Computed values

Q: What does DFT (r2SCAN) give for double perovskite Ba2ZnWO6 (temperature: 600 K)?
A: The ω at 50% κ_ph accumulation (100 nm grains) is 87 cm^-1 and the ω at 90% κ_ph accumulation (100 nm grains) is 402 cm^-1.

Q: What does r2SCAN+U give for CrSnO2 (space group P63/mmc) (temperature: 600 K)?
A: The ω at 50% κ_ph accumulation (100 nm grains) is 179 cm^-1 and the ω at 90% κ_ph accumulation (100 nm grains) is 311 cm^-1.